Calculated properties

Ba-Pt-Cu compound Ba2PtCu2 (Immm, no. 71)
functional: r2SCAN meta-GGA
total spin moment per formula unit: 0.00 μB

CaHgPb (P63mc)
functional: r2SCAN+rVV10
net magnetisation per formula unit: 0.00 μ_B

sodium lanthanum iron oxide (NaLa2FeO6) (R-3, no. 148)
functional: r2SCAN+U
total spin moment: 0.00 μB/formula unit

V3S3SeTe2 (Cm)
functional: PBEsol+SOC
remark: another spin order may be lower
total moment μ_tot: 2.16 μB per formula unit